Simulation summary

r2SCAN+rVV10 run on NaY2US6 (R3, rhombohedral) finished: distance to the next valence band of its spin = 0.65 eV, distance to the valence top of the other spin = 0.65 eV
r2SCAN+rVV10 run on RbAgUTe3 (Cmcm, orthorhombic) finished: distance to the next valence band of its spin = 0.00 eV
r2SCAN+U+rVV10 run on Ag2FeBr4 (I-42m, tetragonal) finished: distance to the next valence band of its spin = 0.39 eV
r2SCAN+U run on AuV2O6 (Ibam, orthorhombic) finished: distance to the next valence band of its spin = 1.29 eV
r²SCAN run on 6H-perovskite Ba3DyRu2O9 finished: distance to the next valence band of its spin = 0.06 eV
r2SCAN+U run on Ba3NiSb2O9 (P63/mmc) finished: distance to the next valence band of its spin = 0.00 eV
r2SCAN+U run on La2NiIrO6 (P-1, triclinic) finished: distance to the next valence band of its spin = 0.09 eV
r2SCAN+rVV10 run on RbCdPuBr6 (P-31c) finished: distance to the next valence band of its spin = 0.00 eV, distance to the valence top of the other spin = 1.73 eV
r²SCAN run on LuCu2O4 (C2/c, monoclinic) finished: distance to the next valence band of its spin = 0.85 eV
r2SCAN+U run on BaCaCoO4 (P21/m) finished: distance to the next valence band of its spin = 0.00 eV
r2SCAN+U run on Ba3Mn2O8 (R-3m, rhombohedral) finished: distance to the next valence band of its spin = 0.13 eV
r2SCAN+U run on MnAsO4 (Cmmm, orthorhombic) finished: distance to the next valence band of its spin = 0.18 eV
r²SCAN run on Cu2AuF6 (C2/c) finished: distance to the next valence band of its spin = 0.67 eV
r2SCAN+U run on Mn2Ti3Sn(PO4)6 (R3) finished: distance to the next valence band of its spin = 2.36 eV, distance to the valence top of the other spin = 0.12 eV
r2SCAN+U run on Sr3PbNiO6 (R-3c, rhombohedral) finished: distance to the next valence band of its spin = 0.00 eV
r2SCAN+U run on Sr2CoSbO6 (I4/mmm, tetragonal) finished: distance to the next valence band of its spin = 0.00 eV
r2SCAN+U run on Sc2V4O9 (P2/c, monoclinic) finished: distance to the next valence band of its spin = 0.00 eV
r2SCAN+U run on AgMo3O4(PO4)3 (P-1) finished: distance to the next valence band of its spin = 0.02 eV
r2SCAN+U run on SrCoTeO5 (C2/c) finished: distance to the next valence band of its spin = 0.00 eV
r2SCAN+U+rVV10 run on KMnBrCl2 (P4/mmm) finished: distance to the next valence band of its spin = 0.00 eV
r2SCAN+rVV10 run on Tl2TcCl6 (Fm-3m, cubic) finished: distance to the next valence band of its spin = 0.00 eV
r2SCAN+U run on Cs2TlVOF5 (I4mm, tetragonal) finished: distance to the next valence band of its spin = 1.28 eV, distance to the valence top of the other spin = 1.32 eV
r2SCAN+U run on TlIn2WF8 (C2/m, monoclinic) finished: distance to the next valence band of its spin = 0.82 eV
r2SCAN+rVV10 run on Tl2CeSmS4 (P2/m, monoclinic) finished: distance to the next valence band of its spin = 0.97 eV, distance to the valence top of the other spin = 0.99 eV